- YIn2N3 (space group Immm), (010) surface, 9.6 Å film: rev-vdW-DF2 surface electron affinity 4.07 eV
- TiCuAl<sub>2</sub> (space group P-6m2, hexagonal): PBEsol DOS near E<sub>F</sub> (about ±0.2 eV) 0.449 states/eV per atom, Fermi-surface average of v<sub>F</sub> 3.971 10⁵ m/s, arithmetic mean of the Voigt and Reuss shear moduli 73.78 GPa, VRH Young's modulus 183.2 GPa, single-crystal elastic constant C11 187.2 GPa, single-crystal elastic constant C12 71.09 GPa
- ScMoI<sub>2</sub>Br<sub>4</sub> (space group Pmma, orthorhombic): r²SCAN+rVV10 computed smallest valence-to-conduction band separation at the same k-point 0.97 eV
- NiS (space group R3m, rhombohedral): r²SCAN, for the best-conducting or the mean polarisation (remark: above a zero of ε1 at 0.82 eV that is too damped to count) energy of the lowest-lying plasmon mode for the most conducting or the mean polarization 21.65 eV
- SrSeO<sub>3</sub> (space group P2<sub>1</sub>/m, monoclinic): r²SCAN+rVV10 crystal density 4.76 g/cm3, E<sub>hull</sub> (compound itself excluded from the hull) -134 meV atom⁻¹, cohesive energy of the solid 4.75 eV per atom
- strontium in Ga<sub>18</sub>In<sub>18</sub>N<sub>36</sub> of thickness 30 nm: VASP (PBE+U) trap energy measured from the top of the valence band 0.7751 eV, E<sub>b</sub> (electron capture) 0.103 eV, log10 of the SRH recombination lifetime -8.89 s, IQE at J = 1000 A/cm² 2.82 %
- Ti2CGe MAX phase (space group P63/mmc): LDA DOS near E<sub>F</sub> (about ±0.2 eV) 0.381 states/eV per atom
- zinc blende Si<sub>0.5</sub>Ge<sub>0.5</sub>, under biaxial strain of +1% in the (001) plane, other dimensions fixed: Tersoff (force field) total energy per atom referenced to zero strain 2.605 meV atom⁻¹, mean in-plane stress (negative in compression) 1.921 GPa
- gamma-TiCu: r2SCAN smallest principal value of the phonon-limited resistivity tensor at 300 K 16.35 μΩ-cm, resistivity anisotropy ρ<sub>max</sub>/ρ<sub>min</sub> 1.56, Ziman resistivity ρ<sub>e</sub>-ph at T = 77 K (r²SCAN) 2.31 μΩ-cm, temperature coefficient of the phonon-limited resistivity at 300 K in r2SCAN 0.38 % per K, Drude momentum relaxation time at T = 300 K calculated with r²SCAN 14.1 fs, unscreened plasma frequency ω<sub>p</sub> from the r²SCAN functional 4.32 eV
- Pb<sub>2</sub>LaNbO<sub>6</sub> (space group C2/m, monoclinic), ε<sub>biax</sub> = +0.5% in the (010) plane: PBE unit-cell edge length a 10.19 Å, unit cell dimension b 5.951 Å, length of lattice vector c 6.309 Å, crystal density 7.722 g/cm3, average nearest-neighbor distance 2.146 Å, shortest Pb nearest-neighbour distance 2.472 Å
- Al<sub>5</sub>InWO<sub>12</sub> (space group P1, triclinic), ε<sub>biax</sub> = -0.5% in the (001) plane: PBE (remark: doubtful) orientationally averaged effective hole mass (harmonic average) 3.617 m_e
- SnO, doped with 10^19.63 cm⁻³ Na, grown at 700 °C with anion share 1: our DFT code (r²SCAN) common logarithm of the number of holes per cubic centimeter 19.65, log10 of the compensating charge concentration in cm⁻³ 14.13, base-10 logarithm of the equilibrium solubility in cm⁻³ 20.13, dopant chemical potential relative to saturation -0.166 eV
- KAcHf<sub>2</sub>O<sub>6</sub> (space group Pmn2<sub>1</sub>, orthorhombic): PBEsol net magnetization 0.00 μ_B/atom
- RaAl<sub>2</sub>Ge<sub>2</sub> (space group I4/mmm, tetragonal): r2SCAN formation enthalpy -0.44 eV per atom
- PbTaSe2 (space group P-6m2): r²SCAN+rVV10 maximum directional plasma frequency ω<sub>p</sub>,max 5.00 eV, ħω_p,max − ħω_p,min 2.50 eV
- YPdAs (space group Pnma, orthorhombic): r2SCAN crystal density 7.78 g/cm3, E<sub>hull</sub> (compound itself excluded from the hull) -1 meV atom⁻¹, cohesive energy of the solid 5.00 eV per atom, N(E<sub>F</sub>) 0.02 per eV per atom
- LiPdGa2 (space group Fm-3m), on the lattice of LiPdAl2: LDA DOS near E<sub>F</sub> (about ±0.2 eV) 0.204 states/eV per atom, Fermi-surface average of v<sub>F</sub> 11.27 10⁵ m/s
- layered LiVO2 (space group R-3m): HSE06 computed energy band gap 2.36 eV
- Lu<sub>4</sub>AgCu<sub>3</sub>O<sub>12</sub> (space group Pm, monoclinic): PET-MAD, quasi-harmonic to first order (on a structure that the potential relaxed and DFT didn't) mean linear thermal expansivity at 300 K calculated with a machine-learned force field (MLFF) 8.7 ×10⁻⁶ K⁻¹, mean linear thermal expansion coefficient from 300 to 1000 K predicted by a machine-learning potential 10.0 ×10⁻⁶ K⁻¹, mean Grüneisen constant at 300 K using a machine-learned force field 1.30
- SrCdTlH (space group P4/nmm, tetragonal): rev-vdW-DF2 crystal density 7.36 g/cm3, N(E<sub>F</sub>) 0.467 per eV per atom
- Co2CeGeSi (space group I4mm, tetragonal): r2SCAN crystal density 7.51 g/cm3, E<sub>hull</sub> (compound itself excluded from the hull) 1 meV atom⁻¹, cohesive energy of the solid 5.01 eV per atom, N(E<sub>F</sub>) 0.87 per eV per atom
- KLaTe<sub>2</sub> (space group I4<sub>1</sub>/amd, tetragonal): r²SCAN+rVV10 formation enthalpy -1.69 eV per atom
- Sr<sub>3</sub>RhO<sub>6</sub> (space group R-3c, rhombohedral): r2SCAN highest magnetic moment on any atom 1.23 Bohr magnetons, magnetization 0.00 T, energetic preference for ferromagnetism over the lowest-lying alternative ordering -16 meV per magnetic atom
- KLaPdO3 (space group C2/m): PBE net magnetization 0.00 μ_B/atom